Computed values

Task: estimate the r2SCAN result for YPd2Sn (Fm-3m).
Answer: isochoric molar heat capacity at 50 K 54.0 J/(mol K), isochoric molar heat capacity at 100 K 82.0 J/(mol K), isochoric molar heat capacity at 200 K 94.8 J/(mol K), isochoric molar heat capacity at 298 K 97.6 J/(mol K), isochoric molar heat capacity at 600 K 99.2 J/(mol K) and isochoric molar heat capacity at 1000 K 99.6 J/(mol K)

Task: estimate the r2SCAN+rVV10 result for rhombohedral Y8InSb3Te4 (R-3m, rhombohedral).
Answer: distance to the convex hull 12 meV per atom, cohesive energy (E_coh) 4.91 eV atom⁻¹, DOS at EF 0.30 per eV per atom, bare electronic specific heat coefficient γ 11.2 mJ/(mol K²), crystal density 5.99 g/cm3 and formation energy per atom including spin-orbit coupling -1.417 eV atom⁻¹

Task: estimate the r2SCAN result for tetragonal CaZn2AlSi (I-4m2, tetragonal).
Answer: distance to the convex hull 75 meV per atom, cohesive energy (E_coh) 2.96 eV atom⁻¹, DOS at EF 0.17 per eV per atom, bare electronic specific heat coefficient γ 2.00 mJ/(mol K²) and crystal density 4.14 g/cm3

Task: estimate the r2SCAN+rVV10 result for monoclinic Tl2Np2PuS6 (C2/m, monoclinic).
Answer: distance to the convex hull 59 meV per atom, cohesive energy (E_coh) 4.91 eV atom⁻¹, DOS at EF 0.24 per eV per atom, bare electronic specific heat coefficient γ 6.3 mJ/(mol K²), crystal density 6.93 g/cm3 and formation energy per atom including spin-orbit coupling -1.512 eV atom⁻¹

Task: estimate the PBEsol+DMFT result for monoclinic MoP2 (C2/m, monoclinic) (biaxially strained by -3% in the (001) plane).
Answer: Sommerfeld constant 1.416 mJ/(mol K²)

Task: estimate the r2SCAN result for fergusonite ErTaO4 (C2/c, monoclinic).
Answer: S_vib(50 K) 8.4 J/(mol K), S_vib(100 K) 31.8 J/(mol K), S_vib(200 K) 79.8 J/(mol K), S_vib(298 K) 120.6 J/(mol K), S_vib(600 K) 210.0 J/(mol K) and S_vib(1000 K) 282.6 J/(mol K)

Q: What does PBEsol+DMFT give for monoclinic V2MoTe6 (C2/m, monoclinic) (-0.75% [100] uniaxial strain)?
A: The Sommerfeld constant is 7.074 mJ/(mol K²).

Task: estimate the PBEsol+DMFT result for orthorhombic W2VSi2Ge (Cmmm, orthorhombic).
Answer: Sommerfeld constant 10.968 mJ/(mol K²)

Q: What does r2SCAN give for Ba3NdRu2O9 (P63/m)?
A: The isochoric molar heat capacity at 50 K is 81 J/(mol K), the isochoric molar heat capacity at 100 K is 165 J/(mol K), the isochoric molar heat capacity at 200 K is 262 J/(mol K), the isochoric molar heat capacity at 298 K is 309 J/(mol K), the isochoric molar heat capacity at 600 K is 354 J/(mol K) and the isochoric molar heat capacity at 1000 K is 366 J/(mol K).

Task: estimate the r2SCAN result for cubic ZrIrBi (F-43m, cubic).
Answer: isochoric molar heat capacity at 50 K 26.4 J/(mol K), isochoric molar heat capacity at 100 K 53.7 J/(mol K), isochoric molar heat capacity at 200 K 68.4 J/(mol K), isochoric molar heat capacity at 298 K 71.7 J/(mol K), isochoric molar heat capacity at 600 K 74.1 J/(mol K) and isochoric molar heat capacity at 1000 K 74.7 J/(mol K)

Task: estimate the r2SCAN, harmonic result for hexagonal ordered TbNi3In0.5Al4.5 (P6/mmm, hexagonal) (element: In).
Answer: first phonon band gap edge ratio from r2SCAN (upper/lower, 1 when there is no gap) 1, r2SCAN zero-point vibrational energy 41.5 meV per atom, vib. entropy (298 K, r2SCAN) 244.8 J/(mol K), r2SCAN In-projected mean phonon frequency ⟨ω⟩ 112 cm^-1, r²SCAN average force constant of indium 99 N/m and square root of the one-axis MSD of indium atoms at 0 K calculated with the r²SCAN functional 0.0391 Å

Q: What does r2SCAN give for cubic MoMn4Al (F-43m, cubic)?
A: The distance to the convex hull is 185 meV per atom, the cohesive energy (E_coh) is 3.64 eV atom⁻¹, the DOS at EF is 0.63 per eV per atom, the bare electronic specific heat coefficient γ is 8.88 mJ/(mol K²) and the crystal density is 7.11 g/cm3.